r²SCAN with HSE06 band edges gives Sc5Sn3 on AlN(000-1) (remark: this method failed its lab check) an n-type Schottky barrier of 2.03 eV and a p-type Schottky barrier of 3.58 eV.

r²SCAN with HSE06 band edges predicts that the MgAg/InAlAs₂(110) metal-semiconductor junction (remark: this method failed its lab check) has an n-type Schottky barrier of 0.63 eV and a p-type Schottky barrier of 0.73 eV.

r²SCAN+rVV10 with HSE06 band edges gives a TaN(101̄1) [P6̄m2]/orthorhombic GeS(100) stack (remark: this method failed a lab check: a barrier's change between two metals on one substrate) an n-type Schottky barrier of 0.20 eV and a p-type Schottky barrier of 1.49 eV.

r²SCAN+rVV10 with HSE06 band edges predicts that a cubic LaZn(110)/zinc-blende AlSb(110) stack (remark: this method failed a lab check: a barrier's change between two metals on one substrate) has an n-type Schottky barrier of 0.750 eV and a p-type Schottky barrier of 0.805 eV.

r²SCAN+rVV10 with HSE06 band edges gives a tetragonal NbP(103)/cubic BeSe(110) stack (remark: this method failed a lab check: a barrier's change between two metals on one substrate) an n-type Schottky barrier of 1.71 eV and a p-type Schottky barrier of 1.62 eV.

r²SCAN+rVV10 with HSE06 band edges gives a cubic AcH₂(111)/wurtz-stannite Cu₂MgSiS₄(010) stack (remark: this method failed a lab check: a barrier's change between two metals on one substrate) an n-type Schottky barrier of 0.64 eV and a p-type Schottky barrier of 2.47 eV.

r²SCAN+rVV10 with HSE06 band edges predicts that a pyrite-type PdAs₂(100)/orthorhombic BaZnOS(010) stack (remark: this method failed a lab check: a barrier's change between two metals on one substrate) has an n-type Schottky barrier of 1.23 eV and a p-type Schottky barrier of 2.15 eV.

r²SCAN+rVV10 with HSE06 band edges predicts that a hexagonal MoC(101̄0)/cubic InSb(100) stack (remark: this method failed a lab check: a barrier's change between two metals on one substrate) has an n-type Schottky barrier of -0.0367 eV and a p-type Schottky barrier of 0.125 eV.

r²SCAN with HSE06 band edges gives the LaIr₂/Si(111) metal-semiconductor junction (remark: this method failed its lab check) an n-type Schottky barrier of 0.64 eV and a p-type Schottky barrier of 0.48 eV.

r²SCAN with hybrid band edges gives an a-B₀.₉Hf₀.₁O₀.₉₄N₀.₄/4H-SiC gate stack (remark: a learned potential made the glass; this method failed a lab check: barrier for electrons) an electron barrier height of 2.443 eV.

r²SCAN with HSE06 band edges predicts that the HfNi₂Ga/Ge(110) metal-semiconductor junction (remark: this method failed its lab check) has an n-type Schottky barrier of 0.38 eV and a p-type Schottky barrier of 0.27 eV.

r²SCAN+rVV10 with HSE06 band edges gives a cubic YMg(100)/orthorhombic PdP₂O₆(210) stack (remark: this method failed a lab check: a barrier's change between two metals on one substrate) an n-type Schottky barrier of 1.02 eV and a p-type Schottky barrier of 2.93 eV.

r²SCAN+rVV10 with HSE06 band edges gives single-layer MoSSe (Se side down) supported on NbSe₂ (remark: this method failed a lab check: a barrier's change between two contacts, against spectra) an n-type Schottky barrier of 1.73 eV and a p-type Schottky barrier of 0.213 eV.

r²SCAN with HSE06 band edges predicts that the YB₂/AlN(0001) metal-semiconductor junction (remark: this method failed its lab check) has an n-type Schottky barrier of 3.16 eV and a p-type Schottky barrier of 2.45 eV.

r²SCAN+rVV10 with HSE06 band edges predicts that a δ-NbN(100)/orthorhombic KAs(001) stack (remark: this method failed a lab check: a barrier's change between two metals on one substrate) has an n-type Schottky barrier of 0.575 eV and a p-type Schottky barrier of 0.771 eV.

r²SCAN with HSE06 band edges predicts that the VP₄/Ge(110) metal-semiconductor junction (remark: this method failed its lab check) has an n-type Schottky barrier of 0.42 eV and a p-type Schottky barrier of 0.23 eV.

r²SCAN with HSE06 band edges predicts that the TiSi/Si(110) metal-semiconductor junction, with segregated Al (remark: this method failed its lab check) has an n-type Schottky barrier of 0.53 eV and a p-type Schottky barrier of 0.59 eV.

r²SCAN+rVV10 with HSE06 band edges gives zircon-structured HfSiO₄(100) with a Hf(0001) overlayer an n-type Schottky barrier of 2.23 eV.

r²SCAN+rVV10 with HSE06 band edges gives olivine-structured BeAl₂O₄(101) with a Pt(111) overlayer an n-type Schottky barrier of 5.23 eV.

r²SCAN with HSE06 band edges gives the GdSi₂/AlN(0001̄) metal-semiconductor junction (remark: this method failed its lab check; 4f levels left out) an n-type Schottky barrier of 3.21 eV and a p-type Schottky barrier of 2.40 eV.

r²SCAN with HSE06 band edges predicts that ScNi2 on Ge(111) (remark: this method failed its lab check) has an n-type Schottky barrier of 0.43 eV and a p-type Schottky barrier of 0.22 eV.

r²SCAN+rVV10 with HSE06 band edges predicts that single-layer WSSe (Se side down) supported on Au(111) (remark: this method failed a lab check: a barrier's change between two contacts, against spectra) has an n-type Schottky barrier of 1.101 eV and a p-type Schottky barrier of 0.829 eV.

r²SCAN+rVV10 with HSE06 band edges gives single-layer PdS₂ supported on Cr(110) (remark: the sheet didn't stay whole; this method failed a lab check: a barrier's change between two contacts, against spectra) an n-type Schottky barrier of 1.46 eV and a p-type Schottky barrier of 0.777 eV.

r²SCAN+rVV10 with HSE06 band edges gives a hexagonal Ru(0001)/palmierite-type Ba₃P₂O₈(0001) stack (remark: this method failed a lab check: a barrier's change between two metals on one substrate) an n-type Schottky barrier of 2.87 eV and a p-type Schottky barrier of 4.19 eV.